Simulation summary

## Mg2RuIn in P63/mmc, (0001) surface, 16.7 Å film
r2SCAN results
surface energy: 0.98 J m-2